DFT results

Within r2SCAN shifted to the HSE06 gap, B12C2Mg in Imma, no. 74 is found to have an onset of direct absorption at 1 per μm of 3.29 eV, a calculated onset above band gap of 0.35 eV, an onset of direct absorption at 10 per μm of 4.16 eV, a direct absorption at 589 nm of 0.00 per μm and an efficiency of an ideal solar cell 0.5 μm thick by direct absorption of 2.3 %.
Within r2SCAN shifted to the HSE06 gap with spin–orbit coupling, CeO12Tl2U3 in R-3m, no. 166 is found to have an onset of direct absorption at 1 per μm of 3.33 eV, a calculated onset above band gap of 0.14 eV, an onset of direct absorption at 10 per μm of 3.87 eV, a direct absorption at 589 nm of 0.00 per μm and an efficiency of an ideal solar cell 0.5 μm thick by direct absorption of 2.2 %.
CoF7Na2Zn in Imma, no. 74 was studied in r2SCAN+U shifted to the HSE06 gap, where its onset of direct absorption at 1 per μm equals 3.39 eV, its calculated onset above band gap equals 0.02 eV, its onset of direct absorption at 10 per μm equals 4.09 eV, its direct absorption at 589 nm equals 0.00 per μm and its efficiency of an ideal solar cell 0.5 μm thick by direct absorption equals 1.7 %.
Y3TiO5(OH)3 in P21/m was studied in r2SCAN shifted to the HSE06 gap, where its onset of direct absorption at 1 per μm equals 5.82 eV, its calculated onset above band gap equals 0.03 eV, its onset of direct absorption at 10 per μm equals 6.10 eV, its direct absorption at 589 nm equals 0.00 per μm and its efficiency of an ideal solar cell 0.5 μm thick by direct absorption equals 0.0 %.
F6FeSn2 in P-1, no. 2 was studied in r2SCAN+U+rVV10 shifted to the HSE06 gap, where its onset of direct absorption at 1 per μm equals 4.49 eV, its calculated onset above band gap equals 0.64 eV, its onset of direct absorption at 10 per μm equals 5.02 eV, its direct absorption at 589 nm equals 0.00 per μm and its efficiency of an ideal solar cell 0.5 μm thick by direct absorption equals 0.0 %.
CsO6PaU in Imma, no. 74 was studied in r2SCAN shifted to the HSE06 gap, where its onset of direct absorption at 1 per μm equals 4.38 eV, its calculated onset above band gap equals 0.52 eV, its onset of direct absorption at 10 per μm equals 4.59 eV, its direct absorption at 589 nm equals 0.00 per μm and its efficiency of an ideal solar cell 0.5 μm thick by direct absorption equals 0.0 %.
B2Ba2MgO6 in R-3m, no. 166 was studied in r2SCAN shifted to the HSE06 gap, where its onset of direct absorption at 1 per μm equals 7.21 eV, its calculated onset above band gap equals 0.60 eV, its onset of direct absorption at 10 per μm equals 7.43 eV, its direct absorption at 589 nm equals 0.00 per μm and its efficiency of an ideal solar cell 0.5 μm thick by direct absorption equals 0.0 %.
Within r2SCAN+rVV10 shifted to the HSE06 gap, β-Cl2O3SeZn2 is found to have an onset of direct absorption at 1 per μm of 5.84 eV, a calculated onset above band gap of 0.17 eV, an onset of direct absorption at 10 per μm of 6.01 eV, a direct absorption at 589 nm of 0.00 per μm and an efficiency of an ideal solar cell 0.5 μm thick by direct absorption of 0.0 %.